First-principles data

Compound, Symmetry, Case, Method, Remark, Result
protactinium pentafluoride (PaF5), I4/m, -, r2SCAN+rVV10, -, elastic stiffness C16 4.1 GPa
SrMgSi, Pnma, "substitutional La on the Sr site, at the chemical potential limit most favorable to the defect", r2SCAN with HSE06 band edges, -, formation energy with the Fermi level at midgap 0.12 eV
ordered Mg0.8Cd0.2Te, P3m1, "(10-10)-oriented surface, terminated by Mg5Te5 over Mg3Cd2Te5, from the bulk band edges", r2SCAN+rVV10, -, surface electron affinity χ 3.68 eV
Ag2BiTe3, Cmcm, -, r2SCAN+rVV10, -, bulk resistivity times mean free path along the axis where the product is largest 23.1 ×10⁻¹⁶ Ω m²
LaNiRhAl2, P4/nmm, -, DFT (r2SCAN), -, heat of formation -0.74 eV/atom
Y2MnSi, Amm2, -, DFT (r2SCAN), -, CIELAB lightness L* 76; a* (CIELAB colour) -4; CIELAB yellow-blue coordinate b* 3; chroma C* 5
indium niobate (InNbO4), Pnc2, at T = 600 K, DFT (r2SCAN), -, a-axis κ_ph within one 100 nm crystallite 4.0 W/(m K); b-axis κ_ph within one 100 nm crystallite 3.6 W/(m K); κ_L along c in a single 100 nm grain 2.7 W/(m K)
BaSrMgAs2, Cmc21, -, r2SCAN+D3(BJ)-ATM, -, theoretical smallest valence-to-conduction band gap at the same k-point 1.468 eV
C10H9Mo2N3O8, P-1, -, r2SCAN+rVV10, -, hole effective mass m_h* at 4° from [100] 4.2 mₑ; hole mass 3° off the c-axis 23 mₑ
beta-tungsten monoboride, -, -, DFT (r2SCAN), -, Δa/a (%) per 1% ΔV/V 0.35; per cent change in b-axis length for a unit-cell volume change of 1 per cent 0.31; percent change in lattice parameter c per 1% change in volume 0.34
nickel(III) phosphate (NiPO4), P21/c, -, r2SCAN+U, -, mean combined spin moment of each Ni atom and the polarization it induces 3 μB
La2Pd2Sn, P4/mbm, -, DFT (r2SCAN), -, width of the hyperbolic frequency range 0.00 eV; average interband dielectric loss factor ε″ over the 800–2500 nm band 33
TaNiIr2, P4/mmm, -, DFT (r2SCAN), -, mean combined spin moment of each Ni atom and the polarization it induces 0.70 μB
anti-CdI2-type dititanium oxide, -, Si as a dilute alloying solute, DFT (r2SCAN), it replaces Ti; with a chemical potential of -0.33 eV for the replaced atom, ΔH_sol (elemental solute reference) 1.01 eV
Sr6Te3SeS2, C2/m, p-type conduction, r2SCAN + spin-orbit coupling, -, thermopower at 300 K for a doping level of 1e+18 cm⁻³ 410 uV/K; thermopower at 300 K for a doping level of 1e+19 cm⁻³ 220 uV/K; thermopower at 300 K for a doping level of 1e+20 cm⁻³ 82 uV/K; thermopower at 300 K for a doping level of 1e+21 cm⁻³ 36 uV/K
"Ta5Ge3(211)/Cu(100) interface, fit 2", -, -, r2SCAN+rVV10, -, ideal work of separation (W_sep) 3.42 J/m²; shortest nearest-neighbor distance across the interface 2.34 Å; contact potential difference Φ(film) − Φ(substrate) -0.131 eV
Hf6N2O, P-31m, -, DFT (LDA), -, heat of formation -1.69 eV/atom
tetragonal PbTiO3, P4mm, electrons, r2SCAN + spin-orbit coupling, -, thermopower at 600 K for a doping level of 1e+18 cm⁻³ -670 uV/K; thermopower at 600 K for a doping level of 1e+19 cm⁻³ -471 uV/K; thermopower at 600 K for a doping level of 1e+20 cm⁻³ -273 uV/K; thermopower at 600 K for a doping level of 1e+21 cm⁻³ -87 uV/K
Rb2LuGaBr5Cl, P1, -, DFT (PBEsol), doubtful, hole effective mass (harmonic mean over directions) 0.733 mₑ
CuGaSn, F-43m, on the lattice of NiGaSn, MS-B86bl, -, D(E) averaged from about 0.2 eV below to about 0.2 eV above E_F 0.311 states/eV per atom; avg. Fermi velocity v_F 11.61 10⁵ m/s
Sr2InHfO6, P21/c, -, DFT (r2SCAN), -, g(E_F) 0.65 per eV per atom
Cmcm BaPd(010) on Aea2 Si2CN4(100), -, -, r2SCAN+rVV10 with HSE06 band edges, this method failed a lab check: a barrier's change between two metals on one substrate, Φ_Bn 3.03 eV; Φ_Bp 2.74 eV
"TeO2(100)/RuAl2(101), fit 2", -, -, r2SCAN+rVV10 with HSE06 band edges, -, valence-band edge of the film above that of the substrate -2.82 eV; conduction-band edge of the film above that of the substrate 0.716 eV
IGZO (InGaZnO4), P2/m, "substitutional N on the O site next to substitutional W on the In site, modeled as an ordered alloy", hybrid DFT (HSE06), -, binding energy E_b (energy released on pairing) for (N_O-W_In) (q = +2) from N_O (q = 0) + W_In (q = +2) 1.69 eV; binding energy E_b (energy released on pairing) for (N_O-W_In) (q = +1) from N_O (q = -1) + W_In (q = +2) 1.36 eV